Computed values

crystal	space group	system	theory	longest As bond length in the first coordination shell [Å]	out-of-plane strain normal to (010) [%]
monoclinic TaCsAs2O8	C2/m, No. 12	(010) in-plane biaxial strain of -1%	HSE06 hybrid DFT	1.706	0.315